formula	symmetry	system	functional	lowest optical phonon at the zone centre (negative if imaginary) [cm⁻¹]
CH3Cl	Cmc2_1	under 3 GPa	rVV10	110.6